DFT results

MS-PBEl run on Mg2Ni3Si Laves phase finished: density of states within about 0.2 eV of the Fermi energy = 0.386 states/eV per atom
r2SCAN+rVV10 shifted to the HSE06 gap run on Al(OH)2I·2H2O (C2/c) finished: n (E ∥ b, λ = 589 nm) = 1.66, n at 589 nm along the indicatrix axis 4° from the crystallographic c axis = 1.66, refractive index (589 nm, nearly ⊥ bc plane) = 1.72